First-principles data

BiMnO(PO4) [P21/c] by r²SCAN+U -> density of states effective mass for electrons 1.5 m_0, effective conduction band density of states (300 K) 4.4e+19 cm^-3, energy separation to the next conduction band of the same spin 0.02 eV, mdh* 24 m_0, effective valence band density of states (300 K) 2.9e+21 cm^-3, energy offset ΔE to the next same-spin valence band 0.00 eV
Y3ZrIr4 [P4/mmm] by PET-OMAD-S (machine-learned potential) -> bulk modulus B0 145 GPa
Pt6Si5 [P21/m], at 600 K by r²SCAN -> third- to second-order force ratio F3/F2 in percent at classical thermal displacements 25, percentage of the inverse lifetime of heat-carrying phonons due to four-phonon collisions 16, off-diagonal contribution to lattice thermal conductivity in percent 28
Na3LaTi2Nb2O12 [C2] by r²SCAN shifted to the HSE06 gap -> long-wavelength limit of the optical refractive index n∞ 2.17, optical dielectric constant 4.70, refractive index at a wavelength of 589 nm 2.24, Δn(λ → ∞) 0.026, birefringence at 589 nm 0.029, Abbe number Vd 22
Sn(101) contact to monolayer WS2 by r²SCAN+rVV10 with HSE06 band edges (remark: this method failed a lab check: a barrier's change between two contacts, against spectra) -> n-type barrier height 0.506 eV, p-type barrier height 1.56 eV
UCoGa5 [P4/mmm] by r²SCAN -> largest atomic magnetic moment 2.17 Bohr magnetons, magnetic polarization J 0.00 T, absolute spin polarisation at the Fermi level 0.00 %, ferromagnetic stabilization energy relative to the lowest competing magnetic order -13.8 meV per magnetic atom
C6H8Cl2CuN2 [C2/m] by r²SCAN+rVV10 -> hole eff. mass (b direction) 5.6 m_0
Ca3Au4Bi [R-3m] by r²SCAN -> bare conduction-electron plasma energy Ep 3.41 eV, minimum Drude plasma frequency over polarization directions 3.13 eV, lowest plasmon energy 11.40 eV, −Re(ε)/Im(ε) at a wavelength of 633 nm 0.19, solar absorptivity of the opaque material 38 %, T_vis of a 10 nm film 23 %
RuCuNiAl3 [P3m1] by PET-OMat-S (machine-learned potential) -> elastic modulus C44 25.08 GPa, isotropic Poisson ratio (VRH) 0.405, vL (polycrystal) 5.505 km/s, S-wave velocity of the polycrystalline material 2.200 km/s, Debye temperature from elastic constants 315.9 K
LuSF [R-3m], shear strain of +3.38% between the [0001] and [11-20] directions by r²SCAN -> static k value 13.6
C19H12O2S2 [C2/c] by r²SCAN+rVV10 -> electron effective mass m* parallel to the reciprocal axis a* 2.4 m_0, electron effective mass along the b axis 3.0 m_0, electron effective mass along c 10 m_0
MgGa2SiAs4 [I-42m], holes by HSE06 + spin-orbit coupling -> maximum S²σ/τ at 300 K 8.8 ×10¹⁰ W/(m K² s), maximum S²σ/τ at 600 K 33 ×10¹⁰ W/(m K² s), maximum S²σ/τ at 900 K 61 ×10¹⁰ W/(m K² s)